DFT results

Within revTPSS, B4PAsBiSb in Pm (remark: doubtful: it includes the strain energy of another functional's geometry) is found to have a ΔE_mix vs. R3m B₄PAsSb₂ and R3m B₄PAsBi₂ of 2.843 meV per atom.
The (110) surface of MgScCu2 in Fm-3m (6.7 Å film) was studied in HSE (remark: doubtful: it includes the strain energy of another functional's geometry), where its surface energy σ equals 1.25 J m⁻².
Within r²SCAN, Nb₁₂CuSn₃ in Pmmm, no. 47 is found to have an unscreened Drude plasma energy of 2.69 eV, a minimum Drude plasma frequency over polarization directions of 2.48 eV, a lowest bulk plasmon energy of 18.88 eV, a −ε1/ε2 at 633 nm of 0.16, an opaque-surface solar absorptance α_sol of 37 % and a T_vis of a 10 nm film of 18 %.
A vacant lanthanum site (Va_La) in Ruddlesden-Popper SrLa₂Al₂O₇ (growth conditions giving the lowest defect formation energy) was studied in r2SCAN with HSE06 band edges (remark: further charges may be stable), where its formation energy for EF in the middle of the band gap equals 1.77 eV.
BaAg₂GaSe₄ in I222, no. 23 was studied in r2SCAN+rVV10, where its avg. Im ε_inter for λ from 800 to 2500 nm equals 6.0.
Within r²SCAN, Cu₂FeSiSe₄ in I-42m, no. 121 is found to have an energy above hull (E_hull) of 19 meV per atom, a cohesion energy of 3.78 eV per atom and a mass per unit volume of 5.20 g cm⁻³.
Al₄TiO₈ in C2/m, no. 12 was studied in r²SCAN, where its mass per unit volume equals 3.57 g cm⁻³, its energy above the convex hull of competing phases equals 21 meV per atom and its cohesion energy equals 6.50 eV per atom.
Au₂In₂Te₃S in C2, no. 5 was studied in GGA-PBEsol, where its mass per unit volume equals 7.297 g cm⁻³, its average nearest-neighbor distance ⟨dNN⟩ equals 2.550 angstrom, its unit-cell edge length a equals 13.54 angstrom, its b equals 6.188 angstrom, its c equals 6.254 angstrom and its β angle of the conventional unit cell equals 115.6 °.